DFT results

crystal, symmetry, method, result
HfAg, P4/nmm, CHGNet 0.3.0 (machine-learned potential), cell volume V (4 atoms) 79.17 Å³
Sn3Si2C3, Fmm2, GGA-PBEsol, cell volume V (32 atoms) 536.5 Å³